compound, symmetry, theory, result
YAl7N8, Cmmm, DFT (PBEsol), volume of the unit cell (32 atoms) 292.2 Å³
SnTe₂ (tin ditelluride), "P6₃mc, hexagonal", r2SCAN+rVV10, cell volume (Z = 2) 190.6 Å³
ordered Ga₀.₂Sc₀.₈N, "Imm2, orthorhombic", mBEEF, cell volume V (20 atoms) 280.1 Å³; volume per atom 14.01 Å³
YTe₂, "P4/nmm, tetragonal", PET-MAD-S 1.6 (machine-learned potential), unit cell volume 175.4 Å³; number of formula units Z 2; volume per atom 29.23 Å³
CsIrO₄, "C2/c, monoclinic", r2SCAN meta-GGA, unit cell volume 479.0 Å³; number of atoms in the cell 24
Li₂CuSb, "F4̄3m, cubic", PET-OMat-S (machine-learned potential), unit cell volume 254.5 Å³; number of atoms in the cell 16
Ba₄BiP, "P4/mmm, tetragonal", r2SCAN+rVV10, unit cell volume 252.5 Å³; number of atoms in the cell 6
Cs₂SnCdBr₃Cl₃, "Pmmm, orthorhombic", MACE-MPA-0 (machine-learned potential), unit cell volume (10 atoms) 356.1 Å³
Hf₂TiN₃, "I4/mmm, tetragonal", r2SCAN meta-GGA, conventional cell volume (Z = 2) 132.4 Å³
PtTe, R-3m, PBE+D3(BJ), cell volume (hexagonal axes) 266.1 Å³; number of formula units Z 6
LaCoPO (lanthanum cobalt oxyphosphide), "P4/nmm, tetragonal", r2SCAN meta-GGA, volume of the unit cell 130.8 Å³; number of formula units Z 2
Na2AlBS4, C2, r2SCAN+rVV10, conventional cell volume (16 atoms) 307.4 Å³
Ag3Cu, P4/nmm, r2SCAN+D3(BJ)-ATM, unit cell volume 125.0 Å³; number of formula units Z 2
K2AlTlTe4, I-42m, SevenNet-0 (machine-learned potential), cell volume 576.6 Å³; number of atoms in the cell 16
ScGeSbS4, R3m, rev-vdW-DF2, unit-cell volume (hexagonal axes) 466.5 Å³; number of formula units Z 3
C₁₃H₂₂O₂, "Cc, monoclinic", r2SCAN+rVV10, unit-cell volume 1150 Å³; number of formula units Z 4; volume per atom 7.770 Å³